[r2SCAN with spin-orbit coupling] bismuth magnesium cadmium telluride Bi2Mg16Cd7Te23 (P1): spin splitting at the top of the valence band with the r2SCAN meta-GGA = 20 meV, VBM k-linear spin-splitting strength (r2SCAN+SOC) = 0.30 eV Å, Rashba contribution to the spin texture at the valence band edge (r2SCAN) = 10 %, fraction of the valence-band-edge spin texture along a single axis (r2SCAN) = 57 %, overall uniaxial spin fraction at the valence band maximum in r²SCAN = 57 %